First-principles data

crystal, space group, method, local magnetic moment on Cu [μ_B], local magnetic moment on Fe [μ_B]
Cu6FeGeS8, #216, r²SCAN, -0.16, 3.23